DFT results

r2SCAN meta-GGA predicts that C14 HfFe2 (P63/mmc) has an area of the smallest commensurate cell on diamond(001) with at most 2% strain of 76 Å² and a misfit strain for the best simple match to diamond(001) of 16.7 %.